First-principles data

compound & symmetry & functional & energy above the ground-state hull [meV/atom] & crystal binding energy relative to isolated atoms [eV per atom] & density of states at the Fermi energy [per eV per atom] & Sommerfeld constant without mass enhancement [mJ/(mol K²)] & theoretical density [g/cm^3] & ΔH_f (incl. SOC) [eV per atom] \\
\hline
KTl3(CO3)4 & R32 & r2SCAN & 88 & 4.83 & 0.22 & 10.4 & 5.32 & -1.225 \\